r2SCAN+rVV10 predicts that cadmium at the aluminum position in monoclinic Al2B5N7 (Cm) (1 out of 6) has a ⟨dNN⟩ (dopant site, 4-fold coordination) of 2.217 Å and a change in average atomic volume of 0.204 %.